First-principles data

Formula; Space group; System; Functional; Remark; Surface energy [J/m²]
Pt3Au(111) surface; Pm-3m; thickness t = 11.6 Å; DFT-PBEsol; doubtful: it includes the strain energy of another functional's geometry; 1.7
FeB-type titanium monosilicide(100) surface; Pnma; thickness t = 6.5 Å; DFT-PBE; -; 2.3